DFT results

Task: estimate the r2SCAN result for rhombohedral Sc2InS (R3m).
Answer: resistivity at 300 K 33.0 μΩ cm